| Formula | Space group | Method | Result |
|---|---|---|---|
| BiBr6CsSn | P312 | r2SCAN+rVV10 | unit cell volume 373.7 Å³; number of atoms in the cell 9; volume per atom 41.52 Å³ |
| SrMg4SO4 | C2/m | DFT-PBEsol | unit cell volume (20 atoms) 257.1 Å³; volume per atom 12.85 Å³ |
| Ni4B3 | Pnma | DFT-r2SCAN | volume of the conventional unit cell 229.9 Å³; number of formula units Z 4 |
| Cd2S4Ti | I-42m | HSE06+D3 | cell volume (14 atoms) 339.8 Å³ |
| Hf3ZrS5Se3 | P3m1 | rev-vdW-DF2 | volume of the conventional unit cell 276.7 Å³; number of atoms in the cell 12; volume per atom 23.06 Å³ |
| As2Ni | C2/c | DFT-PBE | volume of the unit cell 219.7 Å³; number of formula units Z 4 |
| tetragonal beta-Bi2O3 | - | r2SCANh | unit cell volume (20 atoms) 345.6 Å³ |
| Sb2Sn2Te5 | P-3m1 | optB86b-vdW | unit cell volume (9 atoms) 291.4 Å³ |
| AgPd4Zn15 | P4/mmm | DFT-r2SCAN | volume of the conventional unit cell (Z = 1) 280.8 Å³ |
| AsMn | Pnma | SevenNet-l3i5 (machine-learned potential) | cell volume 114.8 Å³; number of formula units Z 4 |
| C17H16F2O2 | P-1 | r2SCAN+rVV10 | unit-cell volume (74 atoms) 688.9 Å³ |
| Pt4Si3Ge | R3m | DFT (LDA) | cell volume V (hexagonal axes) 356.5 Å³; number of atoms in the cell 24; volume per atom 14.85 Å³ |
| Fe2Si2Y | I4/mmm | PET-OMAD-S (machine-learned potential) | unit-cell volume 144.8 Å³; number of atoms in the cell 10 |
| Hf2Ta3 | C2/m | DFT-PBE | cell volume (Z = 2) 197.5 Å³ |
| BaPtBi3 | Pmn21 | r2SCAN+D3(BJ) | cell volume (Z = 2) 307.3 Å³ |
| LiNbO3-type O3SnZn | R3c | DFT-r2SCAN | unit cell volume (hexagonal axes, 30 atoms) 337.2 Å³ |